r²SCAN+rVV10 predicts that LaSnSe (I4/mmm) has a reflectance dip wavelength of 600 nm and a minimum reflectance of the dip of 30 %. r²SCAN+rVV10 gives FeIn<sub>2</sub>Se<sub>4</sub> (I-42m) a m<sub>n</sub>* parallel to the (001) plane of 0.29 m_0 and an electron m* (∥ c) of 0.26 m_0. HSE06 predicts that Zr<sub>3</sub>NiO (Cmcm) ((010) plane strained biaxially by +1.5%) has a volume of 16 A^3/atom. PBEsol predicts that ordered In<sub>0.2</sub>Ga<sub>0.8</sub>P<sub>0.6</sub>Sb<sub>0.4</sub> (R3m) (+3% biaxial strain in (0001), no Poisson relaxation) has an E(ε) − E(0) of 19.83 meV/atom and an average of the two in-plane principal stresses (tension taken as positive) of 4.040 GPa. r²SCAN and HSE06 gives Ba<sub>2</sub>Gd(BO<sub>3</sub>)<sub>2</sub>Cl (P2<sub>1</sub>/m) a static dielectric constant of 12. r2SCAN predicts that a (0 0 1)-oriented AlNb<sub>3</sub>O<sub>9</sub> surface (Pmc2<sub>1</sub>) (remark: may be polar) has a surface energy of 0.7 J/m2. r2SCAN gives a (01-13)-oriented SrTh<sub>2</sub>H<sub>6</sub> surface (P-3m1) a surface energy of 1.1 J/m2. r2SCAN predicts that CaRhAl (Pnma) has a shear elastic modulus of 29 GPa and a modulus of elasticity of 78 GPa. HSE06 gives MgAuAgIn (F-43m) an elastic modulus C<sub>44</sub> of 52.12 GPa and a Poisson's ratio ν<sub>H</sub> in the Hill approximation of 0.370. r²SCAN+rVV10 gives C17H17NO2S (P21) a first-neighbor distance r(H–O) of 0.98 Å, a first-neighbor distance r(H–N) of 1.02 Å, a first-neighbor distance r(C–H) of 1.08 Å, a first-neighbor distance r(C–O) of 1.24 Å, a shortest C–C bond length of 1.39 Å and a first-neighbor distance r(C–S) of 1.77 Å. r2SCAN predicts that the (100) surface of Gd2GeO5 (P21/c) (ending in 2 O over Gd) has a surface energy of 0.6 J/m2. r2SCAN gives β-ZnMoO<sub>4</sub> a bulk modulus of 148 GPa. MS0 predicts that ordered W<sub>0.25</sub>Mo<sub>0.75</sub>N (P3m1) has a formation enthalpy of 0.0 eV atom⁻¹. r²SCAN with spin–orbit coupling predicts that Ag2CdSiS4 (Pmn21) has an undoped thermopower S at 900 K with relaxation time inversely proportional to the DOS of -851 μV K⁻¹. Boltzmann equation in PET-MAD, on a structure that the potential relaxed and DFT didn't predicts that ZnAlSi<sub>6</sub>PS (Pmn2<sub>1</sub>) (temperature: 300, grain: 20) has a mean phonon thermal conductivity κ<sub>ph</sub> at 300 K and 20 nm grain size from the Boltzmann transport equation with a machine-learned interatomic potential of 5.16 W m⁻¹ K⁻¹. r2SCAN predicts that calcium at the yttrium position in YGa<sub>3</sub> (Pm-3m) (1 of 8 replaced) has an energy of substitution of 1.1 eV. r2SCAN gives Ba2Cu4SnGe3 (P-4m2) a lightness in the CIE L*a*b* color space of 72, a CIELAB a* of 6, a CIELAB b* of 11 and a chroma in the CIE L*a*b* colour space of 12. r²SCAN+U predicts that Bi<sub>2</sub>MnRuO<sub>8</sub> (Cmmm) has a vibrational contribution to the free energy at 50 K of 58 meV/atom, a vibrational contribution to the free energy at 100 K of 56 meV/atom, a vibrational contribution to the free energy at 200 K of 46 meV/atom, a vibrational contribution to the free energy at 298 K of 27 meV/atom, a vibrational contribution to the free energy at 600 K of -67 meV/atom and a vibrational contribution to the free energy at 1000 K of -249 meV/atom. r2SCAN predicts that PbPtO2 (Imma) has a bulk modulus divided by modulus of rigidity of 4.56, a longitudinal sound velocity of 3.39 km s⁻¹, a transverse elastic wave velocity v<sub>t</sub> of 1.40 km s⁻¹, an average speed of sound of 1.58 km s⁻¹, a θ<sub>D</sub> of 189 K and a minimum lattice thermal conductivity κ<sub>min</sub> of 0.56 W m⁻¹ K⁻¹. r²SCAN+U gives ZrVO4 (I41/a) an absolute value of the nuclear quadrupole coupling constant of vanadium of 2.92 MHz, a highest-frequency V NQR line of 0.625 MHz, an EFG V<sub>zz</sub> (O) of -3.13 ×10²¹ V/m², an asymmetry parameter of the electric field gradient at O of 0.95, an absolute value of the nuclear quadrupole coupling constant of oxygen of 1.94 MHz and a highest-frequency O NQR line of 0.516 MHz. r2SCAN gives CuLi<sub>2</sub>InF<sub>6</sub> (R3) a formation enthalpy of -2.6 eV atom⁻¹. r²SCAN+rVV10 gives Pt<sub>2</sub>Te<sub>3</sub> (R-3c) a C<sub>abs</sub>/V of a small sphere in water (400–700 nm) of 16 μm²/μm³ and a C<sub>abs</sub>/V of a small sphere in water (700–1350 nm) of 6.2 μm²/μm³. PBEsol predicts that CoPd (Cmcm) has a bulk resistivity at room temperature of 4 uOhm cm. r²SCAN with spin–orbit coupling gives Sr<sub>3</sub>BiAs (Pmmn) (remark: The undoped crystal's own electrons and holes change the coefficient by 10 μV/K or more up to 10¹⁹ per cm³ at 900 K, and the second set's often at heavier doping and lower temperature too. Those values hang on the gap, and on giving electrons and holes the same relaxation time. r2SCAN usually makes a gap too narrow. HSE06 gives these bands a gap of 0.89 eV) an intrinsic S at 600 K of -145 μV K⁻¹ and an intrinsic S at 900 K of -159 μV K⁻¹. r²SCAN+rVV10 shifted to the HSE06 gap predicts that LaInTe2 (R-3m) has a long-wavelength limit of the optical refractive index n<sub>∞</sub> of 3.14, a high-frequency dielectric constant of 9.85, a refractive index at 589 nm of 3.86, a long-wavelength refractive-index anisotropy of 0.096, a Δn(589 nm) of 0.148 and a photon energy hν at the 1 per micron onset of direct absorption of 1.71 eV. PBEsol predicts that TaRuCuPt (Pmmm) has a near-Fermi-level density of states (DOS, window half-width ≈ 0.2 eV) of 0.204 states/eV per atom and a ⟨v<sub>F</sub>⟩ of 4.962 10⁵ m/s. SCAN+rVV10 gives neutral antisite carbon on the nitrogen sublattice (site 3 of 5) in Hf<sub>4</sub>Ti<sub>2</sub>CN<sub>5</sub> (P1) (supercell of 24 atoms) a near-Fermi-level density of states (DOS, window half-width ≈ 0.4 eV) of 0.290 states/eV per atom. r2SCAN gives ordered MnFeCoGa<sub>0.5</sub>Al<sub>0.5</sub> (P-4m2) a number of electrons in occupied 4s states per Ga atom of 1.3, an occupied Ga 4s band center relative to the Fermi level of -7.75 eV, a number of electrons in occupied 4p states per Ga atom of 2.9, an occupied Ga 4p band center relative to the Fermi level of -3.89 eV, a number of electrons in occupied 3p states per Al atom of 2.8 and an occupied Al 3p band center relative to the Fermi level of -3.77 eV. r2SCAN predicts that iron at the aluminum position in Al<sub>2</sub>HfO<sub>5</sub> glass (arithmetic mean over sites) (remark: the same calculation in HSE06 failed its lab check; a learned potential made the glass) has an ε(+/0) − E<sub>v</sub> of 0.72 eV, an ε(0/-) − E<sub>v</sub> of 3.00 eV and an ε(-/2-) − E<sub>v</sub> of 4.25 eV. r2SCAN predicts that La8O5N3 (R-3m) has a formation enthalpy of -2.6 eV atom⁻¹. r²SCAN+rVV10 gives CH<sub>6</sub>N<sub>5</sub>NaO<sub>3</sub> (C2/c) an effective mass of electrons of 6.20 m_0. r2SCAN predicts that ScTi2NiIr2Al3 (Amm2) has an EFG V<sub>zz</sub> (Sc) of -2.76 ×10²¹ V/m², an asymmetry parameter of the electric field gradient at Sc of 0.57, an absolute value of the nuclear quadrupole coupling constant of scandium of 14.7 MHz, a highest-frequency Sc NQR line of 3.04 MHz, an EFG V<sub>zz</sub> (Ti) of 3.78 ×10²¹ V/m² and an asymmetry parameter of the electric field gradient at Ti of 0.22.